Simulation summary

According to HSE, Rh2RuO6 (P42/mnm) has a calculated bandgap Eg for a single spin orientation of 1.61 eV.